First-principles data

formula	space group	theory	crystallographic density Dx [g cm⁻³]	mean NN distance [angstrom]	lattice parameter a [angstrom]	b [angstrom]	lattice parameter c [angstrom]	conventional-cell β [degrees]
AlBN2	Cm	DFT (PBEsol)	3.372	1.662	10.43	2.821	4.975	117.7